## Cd3ZnS4 (P3m1)
PET-OMat-S (machine-learned potential) results
unit-cell volume: 197.2 Å³
number of formula units Z: 1
volume per atom: 24.65 Å³

## monoclinic NaVF6 (sodium vanadium fluoride) (C2/m)
DFT (r2SCAN) results
conventional cell volume (Z = 2): 248.8 Å³

## monoclinic C4H14Cl4N2Pd (P21/c)
r2SCAN+rVV10 results
cell volume V (50 atoms): 507.5 Å³
volume per atom: 10.15 Å³

## orthorhombic PtNiSi2 (platinum nickel silicide) (Pmc21)
r2SCAN-L results
cell volume (8 atoms): 109.5 Å³
volume per atom: 13.69 Å³